Within r2SCAN, K₂LaBiSe₄ (P2/m, #10) is found to have a mean distance from K to its 6 nearest neighbours of 3.336 Å.